Task: estimate the r2SCAN result for HfPdAu2 [Pmmn].
Answer: principal component of the electric field gradient at the hafnium site 5.90 ×10²¹ V/m², magnitude of the Hf quadrupole coupling constant 480 MHz, maximum hafnium nuclear quadrupole resonance (NQR) frequency 93.1 MHz and EFG asymmetry (Pd) 0.99

Task: estimate the r2SCAN result for NiRh2Se4 [C2/m].
Answer: average volume of nickel atoms by Bader partitioning 11.1 Å³, average volume of rhodium atoms by Bader partitioning 15.3 Å³ and average volume of selenium atoms by Bader partitioning 21.8 Å³

Task: estimate the r2SCAN+rVV10 result for BaAgAuGeSe4 [C2].
Answer: lattice vibrational free energy at 50 K 21 meV atom⁻¹, lattice vibrational free energy at 100 K 13 meV atom⁻¹, lattice vibrational free energy at 200 K -16 meV atom⁻¹, lattice vibrational free energy at 298 K -56 meV atom⁻¹, lattice vibrational free energy at 600 K -224 meV atom⁻¹ and lattice vibrational free energy at 1000 K -507 meV atom⁻¹

Task: estimate the PET-OMat-S (machine-learned potential) result for SrMg2Co4Si4 [I-42m] (under an applied pressure of 5 GPa).
Answer: average volume per atom 15.0 Å³/atom

Q: What does r2SCAN+U give for SrNi2F6 [P-31m] (remark: the magnetic order is undecided)?
A: The maximum atomic magnetic moment μ_max is 1.75 Bohr magnetons, the μ0M is 0.37 T and the energy gain of the FM state over the most stable alternative spin configuration is 0.0 meV per magnetic atom.

Task: estimate the r2SCAN result for HfNi3P2 [C2/m].
Answer: average volume per atom 12.4 Å³/atom

Task: estimate the r2SCAN+rVV10 result for amorphous 37In2O3–63ZnO (mol%) (remark: a learned potential made the glass).
Answer: harmonic lattice specific heat CV at 100 K 0.191 J/(g K), harmonic lattice specific heat CV at 150 K 0.272 J/(g K), harmonic lattice specific heat CV at 200 K 0.333 J/(g K), harmonic lattice specific heat CV at 250 K 0.376 J/(g K), harmonic lattice specific heat CV at 300 K 0.406 J/(g K) and harmonic lattice specific heat CV at 400 K 0.442 J/(g K)

Q: What does LDA give for the (101) surface plane of ordered Ti2Ge0.5Si0.5 [P4/mcc] (film 3.9 angstroms in thickness)?
A: The D(E) averaged from about 0.2 eV below to about 0.2 eV above EF is 1.509 states/eV per atom.

Task: estimate the PBEsol result for Pd3MnS4 [P42/m].
Answer: D(E) averaged from about 0.4 eV below to about 0.4 eV above EF 0.446 states/eV per atom, spin polarization around the Fermi energy -41.31 % and maximum local spin moment 3.511 Bohr magnetons

Task: estimate the r2SCAN result for Ag2BeSnS4 [I-4].
Answer: percent change in lattice parameter a per 1% change in volume 0.28 and percentage change in lattice constant c for a volume change of 1% 0.44

Task: estimate the PET-OMat-S (machine-learned potential) result for SrCaMgSe3 [C2/c].
Answer: G_VRH 29.01 GPa, Hill-averaged Young's modulus 72.14 GPa, maximum phonon frequency at Γ (simulation cell) 238.9 1/cm, Poisson's ratio from the Hill-averaged bulk and shear moduli 0.243, longitudinal sound speed in the polycrystalline material 4.572 km s⁻¹ and transverse elastic wave velocity in the polycrystal 2.662 km s⁻¹

Task: estimate the HSE06 result for the (Sn_In–O_P) defect complex in zinc-blende InP.
Answer: pairing energy (isolated defects minus complex) for Fermi energy at the valence band edge -0.45 eV, pairing energy (isolated defects minus complex) for Fermi energy at mid-gap -0.09 eV, pairing energy (isolated defects minus complex) for Fermi energy at the conduction band edge 1.05 eV and pairing energy (isolated defects minus complex) for neutral pair from neutral constituents 1.05 eV